First-principles data

At the r2SCAN meta-GGA level, Zr2VAl3 [R-3m] shows a cell volume V (hexagonal axes, Z = 3) of 322.0 Å³.
At the SevenNet-l3i5 (machine-learned potential) level, TaNb2W3 [P4/mmm] shows a cell volume V of 102.3 Å³, a number of formula units Z of 1 and a volume per atom of 17.05 Å³.
At the DFT (PBE) level, YNbO4 [P-4m2] shows a cell volume V (Z = 1) of 70.20 Å³.
At the rigid-ion Morse (force field) level, SrBaZr2O6 [Amm2] (remark: doubtful) shows a cell volume V of 291.6 Å³ and a number of atoms in the cell of 20.
According to r²SCAN+rVV10, C4H5LiO2 [C2/c] has a cell volume V (96 atoms) of 873.6 Å³.
At the r2SCAN meta-GGA level, Cs2Be2Br3Cl3 [P1] shows a cell volume V of 318.8 Å³, a number of atoms in the cell of 10 and a volume per atom of 31.88 Å³.
According to DFT (PBEsol), NaLiTa2O6 [R3] has a cell volume V (hexagonal axes) of 359.6 Å³ and a number of atoms in the cell of 30.
According to DFT (PBE), CsNaF2 [P4/mmm] has a cell volume V (4 atoms) of 91.32 Å³.
According to r2SCAN meta-GGA, Dy5Mo2O12 [C2/m] has a cell volume V (Z = 2) of 498.2 Å³ and a volume per atom of 13.11 Å³.
At the r2SCAN meta-GGA level, PbSnSe2 [Pmm2] shows a cell volume V (Z = 1) of 115.3 Å³.
At the r²SCAN+U level, MnGeO2(BO3) [P21/c] shows a cell volume V (Z = 4) of 318.4 Å³.
At the r²SCAN+rVV10 level, K2TeI6 [P4/mnc] shows a cell volume V (18 atoms) of 743.4 Å³.
According to r2SCAN meta-GGA, Rh2Pt6B [P63/mmc] has a cell volume V (Z = 2) of 252.9 Å³.
According to DFT (PBEsol), Pt2Si [Immm] has a cell volume V of 85.35 Å³ and a number of formula units Z of 2.
At the SCAN+rVV10 level, HfPt2S6 [C2/m] shows a cell volume V (18 atoms) of 366.0 Å³.
According to r2SCAN meta-GGA, Mo5WRu4 [P4/mmm] has a cell volume V of 150.3 Å³, a number of formula units Z of 1 and a volume per atom of 15.03 Å³.
At the HSE06+D3(BJ) level, Bi3SbTe4I4 [P3m1] shows a cell volume V of 421.8 Å³ and a number of atoms in the cell of 12.
At the r2SCAN meta-GGA level, Cu3AuS2 [P1] shows a cell volume V of 105.2 Å³ and a number of formula units Z of 1.
At the r2SCAN meta-GGA level, rutile GeO2 [P42/mnm] shows a cell volume V of 56.08 Å³, a number of formula units Z of 2 and a volume per atom of 9.346 Å³.
At the PET-MAD-S 1.6+D3(BJ) (machine-learned potential) level, KRhO2 [R-3m] shows a cell volume V (hexagonal axes, 12 atoms) of 148.3 Å³.
At the HISS level, ZnSnBi2 [I-42d] shows a cell volume V (16 atoms) of 545.5 Å³.
At the HSE06 hybrid DFT level, Sn5GeSi3C [Cm] shows a cell volume V of 495.0 Å³, a number of formula units Z of 2 and a volume per atom of 24.75 Å³.
At the r2SCAN meta-GGA level, CaZnPb2As4 [I-4] shows a cell volume V (Z = 2) of 483.7 Å³ and a volume per atom of 30.23 Å³.
At the r²SCAN+rVV10 level, Na6O(SO4)2 [Fm-3m] shows a cell volume V (68 atoms) of 877.9 Å³.
At the r2SCAN meta-GGA level, Cs2H2SSe [P1] shows a cell volume V of 194.7 Å³ and a number of formula units Z of 1.
At the r2SCAN meta-GGA level, PtPdV6Si4 [Pm] shows a cell volume V (12 atoms) of 160.5 Å³.
According to MACE-MPA-0 (machine-learned potential), Ti2CrN3 [Immm] has a cell volume V of 109.4 Å³ and a number of formula units Z of 2.
According to r2SCAN meta-GGA, Hf4Mo [C2/m] has a cell volume V of 207.6 Å³ and a number of atoms in the cell of 10.
At the PET-OMat-S (machine-learned potential) level, Cd2MgMoO6 [I4/m] shows a cell volume V (20 atoms) of 238.6 Å³ and a volume per atom of 11.93 Å³.
At the r²SCAN+rVV10 level, CsCuIrBr6 [C2] shows a cell volume V of 601.2 Å³, a number of formula units Z of 2 and a volume per atom of 33.40 Å³.
At the SevenNet-0 (machine-learned potential) level, Mg2Ru2O7 [Fd-3m] shows a cell volume V of 995.9 Å³ and a number of formula units Z of 8.
At the PET-MAD-S 1.6 (machine-learned potential) level, CuAsF4 [Cmmm] shows a cell volume V of 162.6 Å³ and a number of atoms in the cell of 12.